Calculations on RhAu3Zn4 in P4/mmm, no. 123 with r2SCAN meta-GGA yield a R(450 nm) of 57 %, a R(550 nm) of 71 %, a R(633 nm) of 75 % and a R(650 nm) of 76 %.
With r2SCAN meta-GGA, we obtain for BaMg2In2 in P4/nmm, no. 129 a R(450 nm) of 54 %, a R(550 nm) of 48 %, a R(633 nm) of 51 % and a R(650 nm) of 50 %.
With r2SCAN meta-GGA, we obtain for Hf2RuRh in Pmma, no. 51 a R(450 nm) of 38 %, a R(550 nm) of 42 %, a R(633 nm) of 46 % and a R(650 nm) of 46 %.
With r2SCAN+rVV10, we obtain for Ce4FeBi2 in I4/mmm, no. 139 a R(450 nm) of 47 %, a R(550 nm) of 46 %, a R(633 nm) of 43 % and a R(650 nm) of 43 %.
Calculations on PtCu6Ag in P4/mmm with r2SCAN meta-GGA yield a R(450 nm) of 57 %, a R(550 nm) of 65 %, a R(633 nm) of 70 % and a R(650 nm) of 71 %.
With r2SCAN meta-GGA, we obtain for La3Cu2Ge3 in Cmcm, no. 63 a R(450 nm) of 44 %, a R(550 nm) of 47 %, a R(633 nm) of 49 % and a R(650 nm) of 50 %.
With r2SCAN meta-GGA, we obtain for Zr2TiIr2 in Immm a R(450 nm) of 52 %, a R(550 nm) of 55 %, a R(633 nm) of 52 % and a R(650 nm) of 52 %.
With r2SCAN meta-GGA, we obtain for LaPt4In4 in P6_3/mmc, no. 194 a R(450 nm) of 48 %, a R(550 nm) of 50 %, a R(633 nm) of 55 % and a R(650 nm) of 57 %.
With r2SCAN meta-GGA, we obtain for Ca3Rh in P63/m a R(450 nm) of 49 %, a R(550 nm) of 48 %, a R(633 nm) of 51 % and a R(650 nm) of 52 %.
Calculations on Sc5TiP6 in C2/m, no. 12 with r2SCAN meta-GGA yield a R(450 nm) of 42 %, a R(550 nm) of 43 %, a R(633 nm) of 43 % and a R(650 nm) of 42 %.
Calculations on Nb3WMo2 in Imma, no. 74 with r2SCAN meta-GGA yield a R(450 nm) of 56 %, a R(550 nm) of 53 %, a R(633 nm) of 57 % and a R(650 nm) of 59 %.
With r2SCAN meta-GGA, we obtain for La2CuCdAs2O2 in P-4m2 a R(450 nm) of 31 %, a R(550 nm) of 24 %, a R(633 nm) of 20 % and a R(650 nm) of 20 %.
With r2SCAN meta-GGA, we obtain for Sr2Cu2SbAs in P-6m2, no. 187 a R(450 nm) of 48 %, a R(550 nm) of 51 %, a R(633 nm) of 47 % and a R(650 nm) of 46 %.
With r2SCAN meta-GGA, we obtain for LaAu2 in P6/mmm, no. 191 a R(450 nm) of 48 %, a R(550 nm) of 47 %, a R(633 nm) of 64 % and a R(650 nm) of 67 %.
With r2SCAN meta-GGA, we obtain for Y3ScP4 in Cmmm, no. 65 a R(450 nm) of 36 %, a R(550 nm) of 37 %, a R(633 nm) of 38 % and a R(650 nm) of 38 %.
Calculations on La3Ag in Imm2, no. 44 with r2SCAN meta-GGA yield a R(450 nm) of 62 %, a R(550 nm) of 70 %, a R(633 nm) of 70 % and a R(650 nm) of 72 %.
Calculations on Mg3IrGa in Pmmn, no. 59 with r2SCAN meta-GGA yield a R(450 nm) of 57 %, a R(550 nm) of 58 %, a R(633 nm) of 53 % and a R(650 nm) of 53 %.
With r2SCAN meta-GGA, we obtain for NbSn5 in Pmma, no. 51 a R(450 nm) of 66 %, a R(550 nm) of 66 %, a R(633 nm) of 66 % and a R(650 nm) of 66 %.
Calculations on SmRh6Ge4 in P-6m2, no. 187 with r2SCAN meta-GGA yield a R(450 nm) of 52 %, a R(550 nm) of 50 %, a R(633 nm) of 55 % and a R(650 nm) of 56 %.
Calculations on BaAl2Si2 in Cmcm, no. 63 with r2SCAN meta-GGA yield a R(450 nm) of 56 %, a R(550 nm) of 50 %, a R(633 nm) of 52 % and a R(650 nm) of 51 %.
Calculations on Cu8Au4Ga in Pmm2 with r2SCAN meta-GGA yield a R(450 nm) of 57 %, a R(550 nm) of 66 %, a R(633 nm) of 74 % and a R(650 nm) of 75 %.
Calculations on La6SnP2Te3 in C2/m, no. 12 with r2SCAN+rVV10 yield a R(450 nm) of 32 %, a R(550 nm) of 29 %, a R(633 nm) of 24 % and a R(650 nm) of 24 %.
With r2SCAN meta-GGA, we obtain for CaNi3ZnC in P6/mmm, no. 191 a R(450 nm) of 45 %, a R(550 nm) of 51 %, a R(633 nm) of 53 % and a R(650 nm) of 52 %.
With r2SCAN meta-GGA, we obtain for Ba3Ir4In4 in I-43m, no. 217 a R(450 nm) of 41 %, a R(550 nm) of 39 %, a R(633 nm) of 49 % and a R(650 nm) of 49 %.
Calculations on YZr4Ru5 in P4/mmm with r2SCAN meta-GGA yield a R(450 nm) of 46 %, a R(550 nm) of 47 %, a R(633 nm) of 54 % and a R(650 nm) of 55 %.
Calculations on HfNi6Ge4 in P-6m2, no. 187 with r2SCAN meta-GGA yield a R(450 nm) of 45 %, a R(550 nm) of 51 %, a R(633 nm) of 52 % and a R(650 nm) of 52 %.
Calculations on Sc3Pt2Zn9 in Immm with r2SCAN meta-GGA yield a R(450 nm) of 47 %, a R(550 nm) of 59 %, a R(633 nm) of 62 % and a R(650 nm) of 63 %.
Calculations on TbNi4Au in F-43m, no. 216 with r2SCAN meta-GGA yield a R(450 nm) of 57 %, a R(550 nm) of 65 %, a R(633 nm) of 65 % and a R(650 nm) of 65 %.
Calculations on Mg4IrPdSi2 in P-6m2 with r2SCAN meta-GGA yield a R(450 nm) of 46 %, a R(550 nm) of 48 %, a R(633 nm) of 48 % and a R(650 nm) of 47 %.
Calculations on BaCo2B2 in I4/mmm, no. 139 with r2SCAN meta-GGA yield a R(450 nm) of 37 %, a R(550 nm) of 39 %, a R(633 nm) of 40 % and a R(650 nm) of 41 %.
With r2SCAN meta-GGA, we obtain for Pt2ScO6 in P-31m, no. 162 a R(450 nm) of 25 %, a R(550 nm) of 22 %, a R(633 nm) of 18 % and a R(650 nm) of 18 %.
With r2SCAN meta-GGA, we obtain for CuAgZn2 in P4/mmm, no. 123 a R(450 nm) of 51 %, a R(550 nm) of 57 %, a R(633 nm) of 90 % and a R(650 nm) of 92 %.